Computed values

Calculations on Ga3NAs2 (I-4m2) with WC yield a cell volume (12 atoms) of 223.9 Å³ and a volume per atom of 18.66 Å³.